DFT results

CaPt6Ga4 (space group P-6m2) was studied in DFT (r2SCAN), where its states at the Fermi level per eV per atom of its element (Ca 3d) equals 0.27, its states at the Fermi level per eV per atom of its element (Pt 5d) equals 0.25, its states at the Fermi level per eV per atom of its element (Ga 4s) equals 0.069 and its states at the Fermi level per eV per atom of its element (Ga 4p) equals 0.25.

ScTaFeCo (space group F-43m) was studied in DFT (r2SCAN), where its states at the Fermi level per eV per atom of its element (Sc 3d) equals 0.19, its states at the Fermi level per eV per atom of its element (Ta 5d) equals 0.52, its states at the Fermi level per eV per atom of its element (Fe 3d) equals 0.38 and its states at the Fermi level per eV per atom of its element (Co 3d) equals 0.21.

Y2AuZn7 (space group P-4m2, No. 115) was studied in DFT (r2SCAN), where its states at the Fermi level per eV per atom of its element (Y 4d) equals 1.26, its states at the Fermi level per eV per atom of its element (Au 5d) equals 0.087 and its states at the Fermi level per eV per atom of its element (Zn 3d) equals 0.011.

Ba2GaSn4 (space group P21/m) was studied in DFT (r2SCAN), where its states at the Fermi level per eV per atom of its element (Ba 5d) equals 0.29, its states at the Fermi level per eV per atom of its element (Ga 4s) equals 0.053, its states at the Fermi level per eV per atom of its element (Ga 4p) equals 0.14, its states at the Fermi level per eV per atom of its element (Sn 5s) equals 0.028 and its states at the Fermi level per eV per atom of its element (Sn 5p) equals 0.23.

BaMgRhIn2 (space group P4/mmm) was studied in DFT (r2SCAN), where its states at the Fermi level per eV per atom of its element (Ba 5d) equals 0.89, its states at the Fermi level per eV per atom of its element (Rh 4d) equals 0.51, its states at the Fermi level per eV per atom of its element (In 5s) equals 0.018 and its states at the Fermi level per eV per atom of its element (In 5p) equals 0.39.

Ho5Ir3 (space group P63/mcm) was studied in DFT (r2SCAN), where its states at the Fermi level per eV per atom of its element (Ho 5d) equals 0.60 and its states at the Fermi level per eV per atom of its element (Ir 5d) equals 0.20.

Within DFT (r2SCAN), SrCa2SiO (space group P4/mmm, No. 123) is found to have a states at the Fermi level per eV per atom of its element (Sr 4d) of 0.005, a states at the Fermi level per eV per atom of its element (Ca 3d) of 0.005, a states at the Fermi level per eV per atom of its element (Si 3p) of 0.010 and a states at the Fermi level per eV per atom of its element (O 2p) of 0.00.

Ru2TeSe3 (space group Pm) was studied in r²SCAN+rVV10, where its states at the Fermi level per eV per atom of its element (Ru 4d) equals 0.25, its states at the Fermi level per eV per atom of its element (Te 5s) equals 0.001, its states at the Fermi level per eV per atom of its element (Te 5p) equals 0.071 and its states at the Fermi level per eV per atom of its element (Se 4p) equals 0.11.

Ca2RhZn (space group Amm2, No. 38) was studied in DFT (r2SCAN), where its states at the Fermi level per eV per atom of its element (Ca 3d) equals 0.26, its states at the Fermi level per eV per atom of its element (Rh 4d) equals 0.37 and its states at the Fermi level per eV per atom of its element (Zn 3d) equals 0.007.

Within DFT (r2SCAN), Sr3Rh7Sn2 (space group R-3m, No. 166) is found to have a states at the Fermi level per eV per atom of its element (Sr 4d) of 0.27, a states at the Fermi level per eV per atom of its element (Rh 4d) of 1.05, a states at the Fermi level per eV per atom of its element (Sn 5s) of 0.10 and a states at the Fermi level per eV per atom of its element (Sn 5p) of 0.27.

MgHfRhIn (space group P4mm, No. 99) was studied in DFT (r2SCAN), where its states at the Fermi level per eV per atom of its element (Hf 5d) equals 0.57, its states at the Fermi level per eV per atom of its element (Rh 4d) equals 0.38, its states at the Fermi level per eV per atom of its element (In 5s) equals 0.031 and its states at the Fermi level per eV per atom of its element (In 5p) equals 0.17.

Within DFT (r2SCAN), Ni6SiTe2 (space group I4mm, No. 107) is found to have a states at the Fermi level per eV per atom of its element (Ni 3d) of 0.58, a states at the Fermi level per eV per atom of its element (Si 3p) of 0.28, a states at the Fermi level per eV per atom of its element (Te 5s) of 0.021 and a states at the Fermi level per eV per atom of its element (Te 5p) of 0.41.

Mn5Co6Al (space group Cmmm, No. 65) was studied in DFT (r2SCAN), where its states at the Fermi level per eV per atom of its element (Mn 3d) equals 0.57, its states at the Fermi level per eV per atom of its element (Co 3d) equals 0.55 and its states at the Fermi level per eV per atom of its element (Al 3p) equals 0.15.

Within DFT (r2SCAN), La2Cu4AuSi3 (space group P-4m2, No. 115) is found to have a states at the Fermi level per eV per atom of its element (La 5d) of 0.58, a states at the Fermi level per eV per atom of its element (La 4f) of 0.080, a states at the Fermi level per eV per atom of its element (Cu 3d) of 0.11, a states at the Fermi level per eV per atom of its element (Au 5d) of 0.085 and a states at the Fermi level per eV per atom of its element (Si 3p) of 0.37.

Within DFT (r2SCAN), TiFe4Pd (space group F-43m) is found to have a states at the Fermi level per eV per atom of its element (Ti 3d) of 1.21, a states at the Fermi level per eV per atom of its element (Fe 3d) of 0.71 and a states at the Fermi level per eV per atom of its element (Pd 4d) of 0.46.

CrB-type HfNi was studied in DFT (r2SCAN), where its states at the Fermi level per eV per atom of its element (Hf 5d) equals 0.67 and its states at the Fermi level per eV per atom of its element (Ni 3d) equals 0.22.

FeNb2S4 (space group P-3m1, No. 164) was studied in r²SCAN+rVV10, where its states at the Fermi level per eV per atom of its element (Fe 3d) equals 0.84, its states at the Fermi level per eV per atom of its element (Nb 4d) equals 0.47 and its states at the Fermi level per eV per atom of its element (S 3p) equals 0.085.

Within DFT (r2SCAN), Nb3CrB7 (space group Cmcm) is found to have a states at the Fermi level per eV per atom of its element (Nb 4d) of 0.51, a states at the Fermi level per eV per atom of its element (Cr 3d) of 0.89 and a states at the Fermi level per eV per atom of its element (B 2p) of 0.068.

CaPd2Al (space group P6_3/mmc, No. 194) was studied in DFT (r2SCAN), where its states at the Fermi level per eV per atom of its element (Ca 3d) equals 0.28, its states at the Fermi level per eV per atom of its element (Pd 4d) equals 0.14 and its states at the Fermi level per eV per atom of its element (Al 3p) equals 0.54.

Within DFT (r2SCAN), Ba2PdAl7 (space group P-4m2, No. 115) is found to have a states at the Fermi level per eV per atom of its element (Ba 5d) of 0.54, a states at the Fermi level per eV per atom of its element (Pd 4d) of 0.26 and a states at the Fermi level per eV per atom of its element (Al 3p) of 0.36.

Within DFT (r2SCAN), Hf2ZrNi4As4 (space group Pm) is found to have a states at the Fermi level per eV per atom of its element (Hf 5d) of 0.21, a states at the Fermi level per eV per atom of its element (Zr 4d) of 0.26, a states at the Fermi level per eV per atom of its element (Ni 3d) of 0.17, a states at the Fermi level per eV per atom of its element (As 4s) of 0.006 and a states at the Fermi level per eV per atom of its element (As 4p) of 0.069.

Sc3MnGa3Ge2 (space group P-62m, No. 189) was studied in DFT (r2SCAN), where its states at the Fermi level per eV per atom of its element (Sc 3d) equals 0.75, its states at the Fermi level per eV per atom of its element (Mn 3d) equals 1.17, its states at the Fermi level per eV per atom of its element (Ga 4s) equals 0.023, its states at the Fermi level per eV per atom of its element (Ga 4p) equals 0.14, its states at the Fermi level per eV per atom of its element (Ge 4s) equals 0.013 and its states at the Fermi level per eV per atom of its element (Ge 4p) equals 0.18.

La8NiRh2C (space group P2/m) was studied in DFT (r2SCAN), where its states at the Fermi level per eV per atom of its element (La 5d) equals 1.22, its states at the Fermi level per eV per atom of its element (La 4f) equals 0.11, its states at the Fermi level per eV per atom of its element (Ni 3d) equals 0.35, its states at the Fermi level per eV per atom of its element (Rh 4d) equals 0.18 and its states at the Fermi level per eV per atom of its element (C 2p) equals 0.21.

SrAg2In6 (space group P4/mmm) was studied in DFT (r2SCAN), where its states at the Fermi level per eV per atom of its element (Sr 4d) equals 0.41, its states at the Fermi level per eV per atom of its element (Ag 4d) equals 0.040, its states at the Fermi level per eV per atom of its element (In 5s) equals 0.11 and its states at the Fermi level per eV per atom of its element (In 5p) equals 0.39.